Computed values

Ag2Ga in Cmcm, #63 by r2SCAN+SOC → electronic DOS in a window of about ±0.4 eV centered on the Fermi energy 0.270 states/eV per atom
Mg2AsN3 in Cmc2_1, #36, temperature: 300, mass of: As, mass: 31.0 by Boltzmann equation in r2SCAN, with As's mass set to 31 → wave-like tunneling fraction of the lattice thermal conductivity at 300 K from the Boltzmann transport equation in r2SCAN with the mass of one element altered 0.68 %, relative weight of four-phonon processes in the scattering of heat-conducting phonons at 300 K after changing the mass of one atomic species (r2SCAN Boltzmann transport) 2.9 %, phonon mean free path at 50% cumulative lattice thermal conductivity at 300 K (BTE, r2SCAN, one element's mass changed) 123.3 nm, BTE-calculated LTC along the a axis at 300 K using r2SCAN with one element assigned a different mass 41.22 W/mK, b-axis lattice thermal conductivity at 300 K (BTE, r2SCAN) with the atomic mass of one element changed 47.62 W/mK, r²SCAN Boltzmann transport lattice thermal conductivity κ_lat along c at 300 K with an artificial mass for one element 53.92 W/mK
Sc3Pd2Cu in P-3m1, #164 by DFT (r2SCAN) → ε1 at 633 nm -4.9, ε″(633 nm) 5.8
(NH4)2PaF7 in P2_1/c, #14 by r2SCAN+rVV10 → electron effective mass mn* (density of states) 27 m0, CB effective density of states at 300 K 3.5e+21 cm^-3, energy offset of the second conduction band from the first 0.00 eV, mh* 8.4 m0, DOS effective mass m*_DOS (holes) 8.1 m0, effective density of states in the valence band at 300 K 5.8e+20 cm^-3